Q: What does r²SCAN give for RaNi12B6 (R-3m)?
A: The volume of the unit cell (hexagonal axes, 57 atoms) is 601.9 Å³ and the volume per atom is 10.56 Å³.

Task: estimate the rigid-ion Morse (force field) result for Sr<sub>6</sub>ZrO<sub>8</sub> (Fm-3m, cubic).
Answer: volume of the unit cell (60 atoms) 1063 Å³ and volume per atom 17.71 Å³

Q: What does MACE-MPA-0 (machine-learned potential) give for orthorhombic perovskite MgGeO<sub>3</sub>?
A: The volume of the unit cell is 190.4 Å³ and the number of atoms in the cell is 20.

Q: What does PBEsol give for AuSn<sub>2</sub>Sb<sub>3</sub> (Cc, monoclinic)?
A: The volume of the unit cell is 799.3 Å³, the number of atoms in the cell is 24 and the volume per atom is 33.30 Å³.

Q: What does HSE06 give for Hf2Ti9SbO24 (P2)?
A: The volume of the unit cell (72 atoms) is 767.5 Å³.

Task: estimate the r2SCAN+rVV10 result for Ac2ThTe4 (I-42d).
Answer: volume of the unit cell (Z = 4) 930.4 Å³

Q: What does r²SCAN give for TaWGaC (P6<sub>3</sub>mc, hexagonal)?
A: The volume of the unit cell (Z = 2) is 109.8 Å³ and the volume per atom is 13.73 Å³.

Task: estimate the PET-MAD-S 1.6 (machine-learned potential) result for ZrSi2N4 (I-42d).
Answer: volume of the unit cell 293.9 Å³ and number of atoms in the cell 28

Task: estimate the r²SCAN result for Y2CoVN4 (P21/m).
Answer: volume of the unit cell (Z = 2) 226.2 Å³ and volume per atom 14.14 Å³

Q: What does PET-MAD-S 1.6 (machine-learned potential) give for Mo<sub>2</sub>C (Pbcn, orthorhombic)?
A: The volume of the unit cell is 149.2 Å³, the number of atoms in the cell is 12 and the volume per atom is 12.44 Å³.

Q: What does HISS give for Sc<sub>4</sub>FeCo (I422, tetragonal)?
A: The volume of the unit cell (Z = 2) is 222.6 Å³ and the volume per atom is 18.55 Å³.

Task: estimate the SCAN result for PtLiZn (I4mm, tetragonal).
Answer: volume of the unit cell (6 atoms) 76.88 Å³

Task: estimate the PBEsol result for Ta<sub>3</sub>VC<sub>4</sub> (Pmmm, orthorhombic).
Answer: volume of the unit cell (Z = 1) 83.84 Å³

Task: estimate the r2SCAN+rVV10 result for demicheleite-(I) (BiSI) (Pnma, orthorhombic).
Answer: volume of the unit cell 370.9 Å³ and number of formula units Z 4

Q: What does PET-OMat-S (machine-learned potential) give for La<sub>2</sub>Pd<sub>4</sub>CuGa<sub>3</sub> (P-4m2, tetragonal)?
A: The volume of the unit cell (10 atoms) is 197.1 Å³.

Task: estimate the r2SCAN+rVV10 result for PdBi<sub>4</sub> (P4/mmm, tetragonal).
Answer: volume of the unit cell (Z = 1) 141.8 Å³